With r2SCAN+U, we obtain for KNiAl2(PO4)3·2H2O (C2/c) a S_vib at 50 K of 28 J/(mol K), a S_vib at 100 K of 92 J/(mol K), a S_vib at 200 K of 235 J/(mol K), a S_vib at 298 K of 365 J/(mol K), a S_vib at 600 K of 670 J/(mol K) and a S_vib at 1000 K of 943 J/(mol K).
With r2SCAN+U, we obtain for Mn2P5O15 (P2/c) an E above hull of 32 meV/atom, a total DOS at the Fermi energy of 0.13 per eV per atom, a γ_band of 6.8 mJ/(mol K²) and a density ρ of 3.06 g/cm^3.